Calculated properties

Task: estimate the r2SCAN result for La₂TiZnAs₂O₂ (space group P4̄m2) (-0.75% axial strain in the [100] direction).
Answer: lattice constant c 9.263 Å, density 6.194 g/cm³, mean distance to the nearest neighbour 2.462 Å, shortest distance from As to its first shell of neighbours 2.555 Å, longest distance from As to its first shell of neighbours 2.565 Å and mean transverse strain 0.215 %

Experimentally, N (P63/mmc) has a = 4.04, c = 6.63 Å (hexagonal).
Q: What does HSE06+D3 give for nitrogen (space group P6₃/mmc) (remark: doubtful: two programs disagree under rev-vdW-DF2)?
A: The lattice constant c is 7.425 Å.